DFT results

At the r²SCAN level, hexagonal AsC2Hf4P (P-6m2, #187) shows an electronic density of states at the Fermi level N(EF) of 0.41 per eV per atom. At the r²SCAN level, HfZrFeSi2 (C2/m) shows an electronic density of states at the Fermi level N(EF) of 0.46 per eV per atom. At the r²SCAN level, hexagonal MgTi3 (P-6m2, #187) shows an electronic density of states at the Fermi level N(EF) of 0.87 per eV per atom. At the r²SCAN level, LaNiAuGe2 (P4/nmm) shows an electronic density of states at the Fermi level N(EF) of 0.36 per eV per atom. At the r²SCAN level, tetragonal Au5CaSc4 (P4/mmm, #123) shows an electronic density of states at the Fermi level N(EF) of 0.56 per eV per atom. According to r²SCAN, Cu3Si (I4/mmm) has an electronic density of states at the Fermi level N(EF) of 0.23 per eV per atom. According to r2SCAN+rVV10, tetragonal GeHgSb2 (I-42d, #122) has an electronic density of states at the Fermi level N(EF) of 0.024 per eV per atom. At the r²SCAN level, hexagonal CuSnY (P63mc, #186) shows an electronic density of states at the Fermi level N(EF) of 0.12 per eV per atom. At the r2SCAN+rVV10 level, BaRhBiSb (Cmcm) shows an electronic density of states at the Fermi level N(EF) of 0.36 per eV per atom. According to r²SCAN, tetragonal GeNdSc (I4/mmm, #139) has an electronic density of states at the Fermi level N(EF) of 0.49 per eV per atom. At the r²SCAN level, monoclinic AuCa2Pt2 (C2/c, #15) shows an electronic density of states at the Fermi level N(EF) of 0.26 per eV per atom. According to r²SCAN, rhombohedral Au6InZn8 (R-3, #148) has an electronic density of states at the Fermi level N(EF) of 0.30 per eV per atom. At the r2SCAN+U level, tetragonal CaFe5O15Sr4 (P4/m, #83) shows an electronic density of states at the Fermi level N(EF) of 0.099 per eV per atom. At the r²SCAN level, Y5Au4Ga (P4/mmm) shows an electronic density of states at the Fermi level N(EF) of 0.54 per eV per atom. At the r²SCAN level, HfCo6Ga6 (Immm) shows an electronic density of states at the Fermi level N(EF) of 0.25 per eV per atom. At the r²SCAN level, orthorhombic Ge2RhRuY2 (Pmc21, #26) shows an electronic density of states at the Fermi level N(EF) of 0.47 per eV per atom. According to r²SCAN, orthorhombic GaV2 (Pnma, #62) has an electronic density of states at the Fermi level N(EF) of 0.54 per eV per atom. According to r²SCAN, Ti2NiCu (Pmm2) has an electronic density of states at the Fermi level N(EF) of 0.54 per eV per atom. According to r²SCAN, CaZn5 (Cmcm) has an electronic density of states at the Fermi level N(EF) of 0.35 per eV per atom. At the r²SCAN level, Pt5CuZn4 (P4/mmm) shows an electronic density of states at the Fermi level N(EF) of 0.26 per eV per atom. According to r²SCAN, NdHg2 (P6/mmm) has an electronic density of states at the Fermi level N(EF) of 0.67 per eV per atom. According to r2SCAN+rVV10, trigonal CaNi3Sr (P3m1, #156) has an electronic density of states at the Fermi level N(EF) of 0.66 per eV per atom. At the r²SCAN level, orthorhombic IrLa3Sn (Pnma, #62) shows an electronic density of states at the Fermi level N(EF) of 0.68 per eV per atom. According to r²SCAN, tetragonal Ag3AuZr4 (P4mm, #99) has an electronic density of states at the Fermi level N(EF) of 0.55 per eV per atom.